Fe$_7$O$_8$(01$\bar{1}$) surface in P$\bar{1}$, No. 2, outermost layer Fe$_3$O$_4$, subsurface Fe$_4$O$_4$, from the bulk band edges by r2SCAN+U → surface electron affinity 3.59 eV
Ba3Ta2VO9 in P-3m1, (01-11) surface, ending in Ta2VO6 over Ba3O3, from the bulk band edges by r2SCAN+U (remark: The ionisation energy lies outside the usual range, so it may be wrong) → surface electron affinity 2.42 eV
K2SrCu(NO2)6 in Fmmm, (001) surface, ending in 2 O over SrCuN4O4, from the bulk band edges by HSE06 → surface electron affinity 3.72 eV
CuAs$_2$(001) surface in P2$_1$/c, No. 14, outermost layer CuAs, subsurface As, from the bulk band edges by HSE06 → surface electron affinity 4.06 eV
Ce$_2$NCl$_3$(011) surface in Ibam, No. 72, outermost layer Ce, subsurface Cl, from the bulk band edges by r2SCAN+U → surface electron affinity 1.68 eV
Cd$_3$SnSe$_4$(100) surface in I$\bar{4}$2m, No. 121, thickness t = 12.5 Å by PBEsol → surface electron affinity 4.72 eV
BiMnVO$_5$(010) surface in P$\bar{1}$, No. 2, outermost layer O, subsurface V, from the bulk band edges by r2SCAN+U → surface electron affinity 4.89 eV
SrZnO$_2$(10$\bar{1}$0) surface in P3$_1$21, No. 152, thickness t = 6.5 Å by r2SCAN+D3(BJ) → surface electron affinity 1.97 eV
Ba$_2$SrRhO$_6$(001) surface in C2/m, No. 12, outermost layer a half-occupied layer of Sr, subsurface O, from the bulk band edges by HSE06 → surface electron affinity 2.04 eV
Ba2PdSe in R-3m, (11-20) surface, 4.6 Å film by HSE06 → surface electron affinity 1.92 eV
orthorhombic Ru$_2$Ge$_3$(100) surface, outermost layer a half-occupied layer of Ge, subsurface Ge and 2 Ru, from the bulk band edges by HSE06 → surface electron affinity 3.72 eV
VWO$_4$(110) surface in I4$_1$md, No. 109, outermost layer 2 O, subsurface VW, from the bulk band edges by HSE06 → surface electron affinity 4.73 eV
MnSe in P63mc, (10-10) surface, 3.6 Å film by r2SCAN+SOC (remark: not the ground state) → surface electron affinity 3.52 eV
Ra2PdO3 in Immm, (001) surface, 20.2 Å film by r2SCAN → surface electron affinity 1.89 eV
2H-AgFeO$_2$(10$\bar{1}$1) surface in P6$_3$/mmc, No. 194, outermost layer a half-occupied layer of Fe, subsurface O, from the bulk band edges by HSE06 → surface electron affinity 2.78 eV
Cs3IrH6 in Fm-3m, (110) surface, 9.5 Å film by r2SCAN → surface electron affinity 1.33 eV
GaSbS$_3$(111) surface in Pnma, No. 62, outermost layer S (out of GaS), subsurface GaS, SbS, Ga (out of GaS) and S, from the bulk band edges by HSE06 → surface electron affinity 4.45 eV
CaInBr3 in Cmcm, (110) surface, 8.0 Å film by PBEsol → surface electron affinity 2.98 eV
CsNiF3 in R-3m, (01-12) surface, ending in half a plane of F over Cs, from the bulk band edges by r2SCAN+U → surface electron affinity 1.68 eV
gamma-BaP$_2$O$_6$(100) surface, outermost layer O, subsurface O and Ba, from the bulk band edges by r2SCAN → surface electron affinity 0.91 eV
ZnGaAlO$_4$(100) surface in Imma, No. 74, outermost layer a half-occupied layer of O, subsurface a half-occupied layer of Al, a half-occupied layer of O and ZnGaO$_2$, from the bulk band edges by HSE06 → surface electron affinity 3.40 eV
K$_2$CdSb(SH)S$_3$(001) surface in P$\bar{1}$, No. 2, outermost layer K, subsurface Sb, from the bulk band edges by HSE06 → surface electron affinity 1.41 eV
Pr$_4$N$_2$Te$_3$(011) surface in Pnma, No. 62, outermost layer Te, subsurface Pr, from the bulk band edges by HSE06 (remark: 4f levels left out) → surface electron affinity 3.38 eV
La$_3$BiSe$_6$(110) surface in Cmc2$_1$, No. 36, outermost layer Se, subsurface La, from the bulk band edges by r2SCAN+rVV10 → surface electron affinity 3.85 eV